DFT results

Calculations on the (10-11) Nb2Ni3Ga surface (space group P63/mmc, #194) with r2SCAN yield an E_surf of 2.41 J m⁻².

Calculations on the (1 1 0) η-Zr4Pd2O surface with PBEsol yield an E_surf of 1.94 J m⁻².

With vdW-DF-cx, we obtain for the (1 1 0) Rh7In3 surface (space group C2/m, #12) (7.7 Å slab) (remark: doubtful: it includes the strain energy of another functional's geometry) an E_surf of 2.23 J m⁻².

Calculations on the (2 0 1) Th2Ni2Pd surface (space group P4/mbm, #127) (non-spin-polarized) with r2SCAN yield an E_surf of 1.26 J m⁻².

With r2SCAN+rVV10, we obtain for the (0001) Sb2TeSe2 surface (space group R3m, #160) an E_surf of 0.18 J m⁻².

Calculations on the (0 0 1) Ag2TeO3 surface (space group P21/c, #14) (10.8 Å slab) with r2SCAN yield an E_surf of 0.39 J m⁻².

With r2SCAN, we obtain for the (1 1 0) BaPt2As2 surface (space group I4/mmm, #139) an E_surf of 0.66 J m⁻².

Calculations on the (0 1 0) face of fenaksite (KNaFeSi4O10) (outermost layer O (out of 3 O), subsurface Si, 2 O (out of 3 O) and KO2) with r2SCAN+U yield an E_surf of 0.58 J m⁻².